orthorhombic ordered AlP<sub>0.25</sub>As<sub>0.75</sub> (Pmm2) was studied in DFT (PBE), where its conventional cell volume (8 atoms) equals 182.6 Å³ and its volume per atom equals 22.82 Å³.